Calculated properties

Formula  Symmetry  Method  Average bond length from Nb to its 14 closest atoms [Å]
Nb5Pt2Ta3  Amm2  r2SCAN  3.033